DFT results

orthorhombic MgSeO3 in No. 62, C atom occupying an O lattice site, 8d (0.18, 0.08, 0.36), at the defect's most favourable chemical potentials by r²SCAN with HSE06 band edges → formation energy with Fermi level at valence band top (charge +3) 2.80 eV, formation energy with Fermi level at valence band top (charge +2) 4.15 eV, formation energy with Fermi level at valence band top (charge +1) 6.00 eV, formation energy with Fermi level at valence band top (charge -1) 10.98 eV, formation energy with Fermi level at valence band top (charge -2) 13.87 eV
triclinic Nd2Mn3Sb4S12 in No. 2 by HSE06 (remark: 4f levels left out) → theoretical least direct gap 2.03 eV, theoretical band gap with spin-orbit coupling 1.71 eV
Cs2HfI6 in Fm-3m, (110) surface, ending in half a plane of I over Cs2HfI2, from the bulk band edges by HSE06 → surface electron affinity 3.46 eV
rhombohedral Hf3TiN4 in No. 166 by r2SCAN → resistivity times mean free path along worst axis 9.77 ×10⁻¹⁶ Ω m²
trigonal NaMo(SO4)2 in No. 147 by r²SCAN+U → electron density of states mass 11 m_e, effective density of conduction states at 300 K 8.9e+20 per cm³, distance to the next conduction band of its spin 0.00 eV, distance to the conduction bottom of the other spin 0.19 eV, hole mass 28 m_e, hole density of states mass 20 m_e
Sr3MgGe2 in Ibam by r2SCAN → mean phonon frequency (Sr) 99 cm-1, mean phonon frequency (Mg) 199 cm-1, mean phonon frequency (Ge) 121 cm-1
hexagonal BaSr2Au6 in No. 191 by r2SCAN → absorption of a small sphere in water (400 to 700 nm) 22 μm²/μm³, absorption of a small sphere in water (700 to 1350 nm) 14 μm²/μm³
orthorhombic Zr2Co2Ag in No. 71, (001) in-plane biaxial strain of +1.5%, no out-of-plane cell relaxation by HSE06 (remark: doubtful: it relaxed to a cell whose proportions differ from the given one's by over 8%) → density of states within about 0.2 eV of the Fermi level 0.543 states/eV per atom, spin polarisation near the Fermi level -7.92 %, largest spin moment on one atom 1.751 μB, energy relative to the unstrained cell 5.792 meV/atom, mean in-plane stress, positive in tension 3.404 GPa
Si(111) covered by ScAl3 by r²SCAN with HSE06 band edges (remark: this method failed its lab check) → electron barrier 0.59 eV, hole barrier 0.53 eV
orthorhombic CuMgVO4 in No. 63 by r2SCAN → vibrational free energy (50 K) 67 meV/atom, vibrational free energy (100 K) 66 meV/atom, vibrational free energy (200 K) 56 meV/atom, vibrational free energy (298 K) 38 meV/atom, vibrational free energy (600 K) -52 meV/atom, vibrational free energy (1000 K) -225 meV/atom
BaCo4Sb2O12 in I4/m, at 300 K by r²SCAN+U → lattice thermal conductivity within one 100 nm grain (a) 4.9 W/(m K), lattice thermal conductivity within one 100 nm grain (b) 4.9 W/(m K), lattice thermal conductivity within one 100 nm grain (c) 11 W/(m K)
orthorhombic Li2SnSe3 in No. 44 by PBEsol → lowest optical phonon at the zone centre (negative if imaginary) 40.89 cm⁻¹
cubic MgSc2S4(110) with a cubic LaPt2(110) overlayer by r²SCAN+rVV10 → shortest distance across 2.66 Å, interface dipole -1.79 eV
tetragonal CeNi2Ge2 in No. 139 by r2SCAN → volume 16.7 Å³/atom
Cu3Sn3S8 in R-3m by r2SCAN → energy of formation -0.43 eV/atom
cubic KZnF3(100)/cubic Ge(100) heterojunction by r²SCAN+rVV10 with HSE06 band edges → valence offset (film less substrate) -4.12 eV, conduction offset (film less substrate) 1.59 eV
rhombohedral Bi in R-3m, +1.5% uniaxial strain along [1-100] by LDA → lowest optical phonon at the zone centre (negative if imaginary) 50.68 cm⁻¹
ScMnCo in Imma by r2SCAN → site moments (Sc) -0.56 μB, site moments (Mn) 3.16 μB, site moments (Co) 1.61 μB
cryolite-type Na3TiF6 by r²SCAN+U → distance to the next valence band of its spin 0.00 eV
orthorhombic Y2TeO6 in No. 19 by r2SCAN → electrons per atom (filled shells, Y 4d) 1.1, band centre from the valence band top (filled shells, Y 4d) -2.38 eV, electrons per atom (filled shells, Te 5s) 0.7, band centre from the valence band top (filled shells, Te 5s) -8.63 eV, electrons per atom (filled shells, Te 5p) 1.2, band centre from the valence band top (filled shells, Te 5p) -4.84 eV
glassy Ti0.45Te0.55O2 by r2SCAN (remark: a learned potential made the glass) → static dielectric constant 26.4
monoclinic K2Pd(SCN)4 in No. 14 by r2SCAN → nearest neighbours (C–N) 1.17 Å, nearest neighbours (C–S) 1.65 Å, nearest neighbours (Pd–S) 2.34 Å, nearest neighbours (K–N) 2.78 Å
CoAsO4 in P2/m by r²SCAN+rVV10 → energy of formation -1.34 eV/atom
orthorhombic Th2Ta2O9 in No. 20 by r2SCAN → electron mass (along c) 1.3 m_e, electron mass (along a) 3.0 m_e, electron mass (along b) 9.3 m_e